Q: What does GGA-PBEsol give for Ti$_{3}$Ni$_{3}$Cd$_{2}$Si in Amm2?
A: The cell volume V (18 atoms) is 259.4 Å³ and the volume per atom is 14.41 Å³.

Task: estimate the HSE06 result for rubidium indium molybdate in P-3m1.
Answer: cell volume V 232.0 Å³ and number of atoms in the cell 12

Q: What does PET-OMAD-S (machine-learned potential) give for TaMo$_{3}$N$_{4}$ in P-3m1?
A: The cell volume V (8 atoms) is 80.00 Å³.

Q: What does r²SCAN give for Zr$_{2}$AuIn$_{2}$ in P-4m2?
A: The cell volume V (20 atoms) is 454.8 Å³.

Q: What does LDA give for CSi2 in C2/m?
A: The cell volume V is 154.0 Å³, the number of formula units Z is 4 and the volume per atom is 12.84 Å³.

Task: estimate the LDA result for LiAc$_{2}$OsSe$_{6}$ in Fm-3m.
Answer: cell volume V (40 atoms) 897.4 Å³

Task: estimate the r²SCAN result for CrZn in Fd-3m.
Answer: cell volume V (16 atoms) 228.3 Å³

Q: What does HISS+SOC give for Sr4Cd4SiGe3 in I4mm?
A: The cell volume V (24 atoms) is 627.6 Å³.

Task: estimate the GAM result for Ba3Sc4O9 in R-3.
Answer: cell volume V (hexagonal axes, Z = 3) 721.5 Å³

Q: What does GGA-PBEsol give for Sn$_{4}$P$_{5}$N$_{3}$ in R3?
A: The cell volume V (hexagonal axes) is 604.6 Å³ and the number of atoms in the cell is 36.

Task: estimate the GGA-PBEsol result for wurtzite indium nitride in P6$_{3}$mc.
Answer: cell volume V (4 atoms) 61.59 Å³

Q: What does PET-OMAD-S (machine-learned potential) give for silver telluride in P6$_{3}$/mmc?
A: The cell volume V (6 atoms) is 145.7 Å³ and the volume per atom is 24.28 Å³.

Task: estimate the r2SCAN+rVV10 result for LuMg$_{2}$InO$_{2}$(PO$_{4}$)$_{2}$ in P2$_{1}$/c.
Answer: cell volume V 388.8 Å³ and number of formula units Z 2

Task: estimate the GGA-PBE result for Sn$_{2}$HgSeTe$_{2}$ in P3m1.
Answer: cell volume V 181.0 Å³ and number of formula units Z 1

Q: What does r²SCAN give for KInSe$_{2}$ in I-42d?
A: The cell volume V (16 atoms) is 523.8 Å³.

Task: estimate the r2SCAN+rVV10 result for B2N2Zn in R-3m.
Answer: cell volume V (hexagonal axes) 159.6 Å³ and number of formula units Z 3

Q: What does SevenNet-l3i5+D3(BJ) (machine-learned potential) give for t-zirconia?
A: The cell volume V (6 atoms) is 68.89 Å³.

Q: What does HSE12+SOC give for WPt$_{4}$Al$_{3}$ in P4/mmm?
A: The cell volume V is 115.1 Å³ and the number of atoms in the cell is 8.

Task: estimate the r2SCAN+rVV10 result for LaZnInSe$_{3}$ in P2$_{1}$/m.
Answer: cell volume V (12 atoms) 324.4 Å³ and volume per atom 27.03 Å³

Q: What does GGA-PBEsol give for ScTl$_{2}$InCl$_{6}$ in R3?
A: The cell volume V (hexagonal axes, 30 atoms) is 915.0 Å³.

Task: estimate the r²SCAN result for Ca$_{3}$RhSn in Fmmm.
Answer: cell volume V (Z = 8) 1059 Å³ and volume per atom 26.48 Å³

Q: What does r²SCAN give for Cs2LiInF6 in Fm-3m?
A: The cell volume V (40 atoms) is 655.2 Å³.

Task: estimate the GGA-PBEsol result for La2Y4SnSiC2 in I4/mmm.
Answer: cell volume V (20 atoms) 474.1 Å³

Q: What does r²SCAN give for Nb2O3 in C2/c?
A: The cell volume V is 226.0 Å³ and the number of atoms in the cell is 20.